Computed values

- tungsten molybdenum nitride (WMo2N3) [P6_3/mcm]: DFT-r2SCAN theoretical band gap 0.00 eV
- C22H12MnO8 [P-1]: r2SCAN + spin-orbit coupling magnetocrystalline anisotropy constant 0.011 MJ/m³, magnetic anisotropy energy (MAE) 0.027 meV per magnetic atom